When AgHgTeI (space group #160) is calculated with r2SCAN+rVV10, the average Bader volume of Ag is 25.9 Å3, the average Bader volume of Hg is 30.0 Å3, the average Bader volume of Te is 39.1 Å3 and the average Bader volume of I is 44.6 Å3.
When Ba₆Ag₅Bi (space group #71) is calculated with DFT (r2SCAN), the average Bader volume of Ba is 30.4 Å3, the average Bader volume of Ag is 38.5 Å3 and the average Bader volume of Bi is 48.9 Å3.